Computed values

| Formula | Space group | Method | m_e* [m0] |
|---|---|---|---|
| Ag3RuO4 | P-1 | r²SCAN | 4.30 |
| Cd5SSeTe3 | #160 | r²SCAN | 0.10 |
| Na3YBi2S6 | C2/m | r²SCAN | 0.60 |
| Zn2BeCd3Se6 | #156 | PBEsol | 0.08 |